First-principles data

| Crystal | Space group | Theory | Remark | Result |
|---|---|---|---|---|
| Ag3BO3 | R32 | r2SCAN+rVV10 | - | magnetic moment 0.00 μB per formula unit |
| monoclinic K₃Er₂(PO₄)₃ | C2/c | r2SCAN | 4f moments left out | magnetic moment 0.00 μB per formula unit |
| orthorhombic MgFeVO₄ | Imma | r2SCAN+U | - | magnetic moment per formula unit 3.00 μB |
| tetragonal Sc₂MoGe₂ | P4/mbm | r2SCAN | - | magnetic moment 0.00 μB/formula unit |
| orthorhombic BaPd₂Al | Pmmn | r2SCAN+rVV10 | - | total spin moment 0.00 μB/formula unit |
| triclinic Ba₄Mo₉S₂₂ | P1 | r2SCAN+rVV10 | - | total magnetic moment 0.00 μB per formula unit |
| tetragonal EuNbO₄ | I4₁/amd | r2SCAN | the magnetic order is undecided | M_tot per f.u. 0.00 Bohr magnetons |
| damiaoite (PtIn₂) | - | revTPSS | - | magnetic moment per formula unit 0.00 μB |
| trigonal TbLuCF₂ | P3m1 | PBEsol | 4f moments left out | magnetic moment 0.00 μB per formula unit |
| tetragonal MnF₄ | I4̄2d | r2SCAN+U | - | magnetic moment 0.00 μB per formula unit |
| Sr2CuO3 | Immm | r2SCAN | - | total spin moment 0.00 μB/formula unit |
| cubic Hg₂Ni₂O₇ | Fd3̄m | r2SCAN | - | net magnetic moment 2.00 μB/formula unit |
| triclinic Co₃H₃Te₂O₁₂ | P1 | r2SCAN+rVV10 | the magnetic order is undecided | total spin moment 4.0 μB per formula unit |
| monoclinic Bi₂RuFeO₆ | C2/m | r2SCAN | another spin order may be lower | total magnetic moment 6.01 μB/formula unit |
| monoclinic Sc₃CoCu₂ | P2/m | HSE06 | - | net moment 0.03 μB/formula unit |
| Gd2HfO4Te | P4/mmm | PBE | - | magnetic moment 0.00 μB/formula unit |
| orthorhombic ZnMnPt₂O₆ | Cmmm | r2SCAN | the magnetic order is undecided | magnetic moment 3.0 μB per formula unit |
| triclinic SrSi₇As₁₀ | P1 | r2SCAN | - | net magnetic moment 0.00 μB per formula unit |
| trigonal Ta₄CrW₃N₈ | P3m1 | PBEsol | another spin order may be lower | net magnetic moment 2.41 μB per formula unit |
| rhombohedral LuMgTiH₇ | R3̄m | r2SCAN+rVV10 | - | total magnetic moment 0.00 μB/formula unit |
| rhombohedral Bi₂FeTe₄ | R3̄m | r2SCAN+rVV10 | - | total magnetic moment 0.00 μB/formula unit |
| triclinic Cs₂FeSbSe₄ | P1̄ | r2SCAN+rVV10 | - | magnetic moment per formula unit 0.00 μB |
| rhombohedral AlCrO₃ | R3̄ | r2SCAN+rVV10 | - | total magnetic moment 0.00 μB per formula unit |
| tetragonal KO₂ | I4/mmm | vdW-DF2 | - | magnetic moment per formula unit 1.00 μB |
| hexagonal TaCrN₂ | P6̄ | LDA | another spin order may be lower | magnetic moment per formula unit 1.01 μB |
| Sr3Ti2TaO9 | P-3m1 | r2SCAN+U | - | total spin moment per formula unit 0.00 μB |
| Ni2Ga2O5 | C2 | r2SCAN+U | the magnetic order is undecided | magnetic moment per formula unit 0.50 μB |
| Co3NiCu2In2 | Fmmm | PBEsol | another spin order may be lower | magnetic moment 3.32 μB/formula unit |
| tetragonal Zr₂Cr₃Si₅ | P4/mnc | r2SCAN | - | total spin moment 0.00 μB per formula unit |
| orthorhombic FeCoCr₄O₈ | Imm2 | PBE+U | another spin order may be lower | total spin moment 0.99 μB per formula unit |
| mullite-type Bi₂Al₄O₉ | - | HSE06 | - | net magnetisation 0.00 μB per formula unit |
| tetragonal (NF₄)(BrF₄) | I4̄ | r2SCAN+D4 | - | net magnetic moment 0.00 μB per formula unit |